Calculated properties

At the r2SCAN+U+rVV10 level, monoclinic Zn2MnCl6 in C2/c shows a magnetic moment per formula unit of 0.00 μB.